Calculated properties

C$_{8}$H$_{8}$N$_{2}$S [P-1, #2]; r²SCAN+rVV10; electron density of states mass 3.0 m_e; effective density of conduction states at 300 K 1.3e+20 per cm³; distance to the next conduction band 0.32 eV; hole mass 4.4 m_e; hole density of states mass 5.8 m_e; effective density of valence states at 300 K 3.5e+20 per cm³
C$_{14}$H$_{12}$Cl$_{2}$N$_{2}$ [P2$_{1}$/c, #14]; r²SCAN+rVV10; electron density of states mass 9.1 m_e; effective density of conduction states at 300 K 6.9e+20 per cm³; distance to the next conduction band 0.00 eV; hole mass 24 m_e; hole density of states mass 15 m_e; effective density of valence states at 300 K 1.4e+21 per cm³
MgFeF$_{4}$ [Cmmm, #65]; r²SCAN+U; electron density of states mass 2.3 m_e; effective density of conduction states at 300 K 8.6e+19 per cm³; distance to the next conduction band of its spin 0.17 eV; hole mass 13 m_e; hole density of states mass 18 m_e; effective density of valence states at 300 K 2e+21 per cm³
SrMgPH [R-3m]; r2SCAN; electron density of states mass 2.8 m_e; effective density of conduction states at 300 K 1.2e+20 per cm³; distance to the next conduction band 0.50 eV; hole mass 0.92 m_e; hole density of states mass 0.83 m_e; effective density of valence states at 300 K 1.9e+19 per cm³
MnSnF$_{4}$ [I4$_{1}$md, #109]; r²SCAN+U; electron density of states mass 7.0 m_e; effective density of conduction states at 300 K 4.6e+20 per cm³; distance to the next conduction band of its spin 0.14 eV; hole mass 4.8 m_e; hole density of states mass 7.5 m_e; effective density of valence states at 300 K 5.2e+20 per cm³
alpha-Li2ZnGeS4; r2SCAN; electron density of states mass 3.6 m_e; effective density of conduction states at 300 K 1.7e+20 per cm³; distance to the next conduction band 0.00 eV; hole mass 1.4 m_e; hole density of states mass 1.6 m_e; effective density of valence states at 300 K 5.1e+19 per cm³
LuGaO$_{3}$ [P6$_{3}$cm, #185]; r2SCAN; electron density of states mass 0.37 m_e; effective density of conduction states at 300 K 5.7e+18 per cm³; distance to the next conduction band 1.07 eV; hole mass 5.8 m_e; hole density of states mass 11 m_e; effective density of valence states at 300 K 9.3e+20 per cm³
tetragonal CsTcO$_{4}$; r2SCAN; electron density of states mass 5.5 m_e; effective density of conduction states at 300 K 3.2e+20 per cm³; distance to the next conduction band 0.00 eV; hole mass 13 m_e; hole density of states mass 18 m_e; effective density of valence states at 300 K 1.9e+21 per cm³
BiFe(BO$_{3}$)$_{2}$ [R-3, #148]; r²SCAN+U; electron density of states mass 22 m_e; effective density of conduction states at 300 K 2.7e+21 per cm³; distance to the next conduction band of its spin 0.00 eV; hole mass 1.8 m_e; hole density of states mass 2.1 m_e; effective density of valence states at 300 K 7.4e+19 per cm³
LiSr$_{2}$BiO [P4/mmm, #123]; r2SCAN; electron density of states mass 0.18 m_e; effective density of conduction states at 300 K 2e+18 per cm³; distance to the next conduction band 1.39 eV; hole mass 0.14 m_e; hole density of states mass 0.25 m_e; effective density of valence states at 300 K 3.2e+18 per cm³
C$_{14}$H$_{13}$N$_{3}$O$_{6}$ [P2$_{1}$, #4]; r²SCAN+rVV10; electron density of states mass 11 m_e; effective density of conduction states at 300 K 8.6e+20 per cm³; distance to the next conduction band 0.00 eV; hole mass 11 m_e; hole density of states mass 8.2 m_e; effective density of valence states at 300 K 5.9e+20 per cm³
C$_{3}$H$_{4}$Cl$_{2}$CuN$_{2}$S [P2$_{1}$/c, #14]; r²SCAN+rVV10; electron density of states mass 14 m_e; effective density of conduction states at 300 K 1.3e+21 per cm³; distance to the next conduction band of its spin 0.00 eV; hole mass 17 m_e; hole density of states mass 13 m_e; effective density of valence states at 300 K 1.2e+21 per cm³
Ba$_{7}$Br$_{2}$Cl$_{12}$ [P-6, #174]; r²SCAN+rVV10; electron density of states mass 0.64 m_e; effective density of conduction states at 300 K 1.3e+19 per cm³; distance to the next conduction band 0.44 eV; hole mass 4.1 m_e; hole density of states mass 6.0 m_e; effective density of valence states at 300 K 3.7e+20 per cm³
Li$_{2}$SrZnF$_{6}$ [R3, #146]; r2SCAN; electron density of states mass 0.61 m_e; effective density of conduction states at 300 K 1.2e+19 per cm³; distance to the next conduction band 3.57 eV; hole mass 22 m_e; hole density of states mass 21 m_e; effective density of valence states at 300 K 2.5e+21 per cm³
InSnVCl$_{6}$ [P312, #149]; r²SCAN+U+rVV10; electron density of states mass 3.6 m_e; effective density of conduction states at 300 K 1.7e+20 per cm³; distance to the next conduction band of its spin 1.41 eV; distance to the conduction bottom of the other spin 1.54 eV; hole mass 2.3 m_e; hole density of states mass 3.3 m_e
KSc(SeO$_{4}$)$_{2}$ [C2/m, #12]; r2SCAN; electron density of states mass 2.5 m_e; effective density of conduction states at 300 K 1e+20 per cm³; distance to the next conduction band 0.98 eV; hole mass 3.6 m_e; hole density of states mass 6.3 m_e; effective density of valence states at 300 K 4e+20 per cm³
C$_{13}$H$_{14}$FNO$_{6}$ [P-1, #2]; r²SCAN+rVV10; electron density of states mass 9.9 m_e; effective density of conduction states at 300 K 7.9e+20 per cm³; distance to the next conduction band 0.14 eV; hole mass 7.1 m_e; hole density of states mass 6.5 m_e; effective density of valence states at 300 K 4.2e+20 per cm³
YAl$_{3}$N$_{4}$ [Cm, #8]; r2SCAN; electron density of states mass 0.29 m_e; effective density of conduction states at 300 K 3.9e+18 per cm³; distance to the next conduction band 1.30 eV; hole mass 3.0 m_e; hole density of states mass 6.2 m_e; effective density of valence states at 300 K 3.9e+20 per cm³
CsCuZrS$_{3}$ [Cmcm, #63]; r2SCAN; electron density of states mass 3.0 m_e; effective density of conduction states at 300 K 1.3e+20 per cm³; distance to the next conduction band 0.00 eV; hole mass 0.70 m_e; hole density of states mass 1.4 m_e; effective density of valence states at 300 K 4.1e+19 per cm³
ZnPdPt$_{2}$O$_{6}$ [Cmmm, #65]; r2SCAN; electron density of states mass 4.2 m_e; effective density of conduction states at 300 K 2.2e+20 per cm³; distance to the next conduction band 0.27 eV; hole mass 1.4 m_e; hole density of states mass 3.4 m_e; effective density of valence states at 300 K 1.6e+20 per cm³
U(PO4)F [Pnma]; r²SCAN+U; electron density of states mass 24 m_e; effective density of conduction states at 300 K 2.9e+21 per cm³; distance to the next conduction band of its spin 0.00 eV; hole mass 27 m_e; hole density of states mass 16 m_e; effective density of valence states at 300 K 1.6e+21 per cm³
Tl$_{2}$PbMnCl$_{6}$ [P-1, #2]; r²SCAN+U+rVV10; electron density of states mass 1.2 m_e; effective density of conduction states at 300 K 3.5e+19 per cm³; distance to the next conduction band of its spin 0.01 eV; hole mass 2.3 m_e; hole density of states mass 2.8 m_e; effective density of valence states at 300 K 1.2e+20 per cm³
CsRbZn2Sb2 [P-3m1]; r²SCAN+rVV10; electron density of states mass 0.96 m_e; effective density of conduction states at 300 K 2.3e+19 per cm³; distance to the next conduction band 0.10 eV; hole mass 0.35 m_e; hole density of states mass 0.96 m_e; effective density of valence states at 300 K 2.4e+19 per cm³
C$_{10}$H$_{8}$Cl$_{2}$N$_{2}$S$_{2}$Sn [C2/c, #15]; r²SCAN+rVV10; electron density of states mass 10 m_e; effective density of conduction states at 300 K 8.2e+20 per cm³; distance to the next conduction band 0.00 eV; hole mass 2.7 m_e; hole density of states mass 2.8 m_e; effective density of valence states at 300 K 1.2e+20 per cm³
ZnGa2TeSe3 [P1]; r²SCAN+rVV10; electron density of states mass 0.18 m_e; effective density of conduction states at 300 K 1.9e+18 per cm³; distance to the next conduction band 0.58 eV; hole mass 0.47 m_e; hole density of states mass 0.94 m_e; effective density of valence states at 300 K 2.3e+19 per cm³
NaUICl$_{4}$ [C2/m, #12]; r²SCAN+U; electron density of states mass 13 m_e; effective density of conduction states at 300 K 1.2e+21 per cm³; distance to the next conduction band of its spin 0.00 eV; distance to the conduction bottom of the other spin 0.99 eV; hole mass 45 m_e; hole density of states mass 13 m_e
Sr$_{5}$SeS$_{4}$ [C2/m, #12]; r²SCAN+rVV10; electron density of states mass 1.0 m_e; effective density of conduction states at 300 K 2.6e+19 per cm³; distance to the next conduction band 1.17 eV; hole mass 0.94 m_e; hole density of states mass 1.1 m_e; effective density of valence states at 300 K 3.1e+19 per cm³
Cs2BaPb2Se4 [C2/m]; r²SCAN+rVV10; electron density of states mass 0.60 m_e; effective density of conduction states at 300 K 1.2e+19 per cm³; distance to the next conduction band 0.83 eV; hole mass 1.2 m_e; hole density of states mass 2.2 m_e; effective density of valence states at 300 K 8.3e+19 per cm³
C$_{6}$H$_{15}$BrN$_{3}$NaO$_{3}$ [P31c, #159]; r²SCAN+rVV10; electron density of states mass 0.58 m_e; effective density of conduction states at 300 K 1.1e+19 per cm³; distance to the next conduction band 1.08 eV; hole mass 17 m_e; hole density of states mass 21 m_e; effective density of valence states at 300 K 2.4e+21 per cm³
LiNbAs$_{2}$O$_{6}$ [C2, #5]; r2SCAN; electron density of states mass 9.2 m_e; effective density of conduction states at 300 K 7e+20 per cm³; distance to the next conduction band 0.00 eV; hole mass 4.4 m_e; hole density of states mass 7.4 m_e; effective density of valence states at 300 K 5.1e+20 per cm³
HgIn$_{2}$SnBr$_{4}$ [C2/m, #12]; r²SCAN+rVV10; electron density of states mass 0.55 m_e; effective density of conduction states at 300 K 1e+19 per cm³; distance to the next conduction band 1.07 eV; hole mass 0.51 m_e; hole density of states mass 0.90 m_e; effective density of valence states at 300 K 2.1e+19 per cm³
Rb$_{2}$MnCr$_{2}$Se$_{6}$ [C2/m, #12]; r²SCAN+rVV10; electron density of states mass 1.4 m_e; effective density of conduction states at 300 K 4.4e+19 per cm³; distance to the next conduction band of its spin 0.10 eV; distance to the conduction bottom of the other spin 0.73 eV; hole mass 1.6 m_e; hole density of states mass 2.3 m_e